First-principles data

According to r2SCAN, the (Cu(i)–C(O)) defect complex in sapphire (alumina) (remark: the host may rearrange around C_O–Cu_i(+3); a level of C_O–Cu_i may be missing) has a metastable transition level above valence band (+3/+2) of 0.95 eV.
At the HSE06 level, the (V(Zn)–N(O)) defect complex in IGZO [P2/m] (chemically ordered alloy) (remark: N_O–v_Zn can rearrange into a lower defect) shows a metastable transition level above valence band (-1/-2) of 1.44 eV and a metastable transition level below conduction band (-1/-2) of 1.55 eV.